DFT results

HSE06+D3(BJ) gives the zirconium tin selenide ZrSn3Se8 [R-3m, no. 166] a highest zone-centre vibration of the computed cell of 265.6 cm⁻¹ and an energy of mixing from SnSe2 and ZrSe2 in the R-3m structure of 50.46 meV/atom.
SevenNet-0 (machine-learned potential) predicts that V2Fe4Ni3Pt3 [I4/mmm] has a highest zone-centre vibration of the computed cell of 237.2 cm⁻¹ and an energy of mixing from VFe2Pt3 and VFe2Ni3 in the P4/mmm structure of 4.220 meV/atom.
LDA predicts that ordered Cd0.5Hg0.25Zn0.25S0.25Te0.75 [Amm2, no. 38] has a highest zone-centre vibration of the computed cell of 246.1 cm⁻¹ and an energy of mixing from Cd3ZnSTe3 and Hg3ZnSTe3 in the Amm2 structure of -4.364 meV/atom.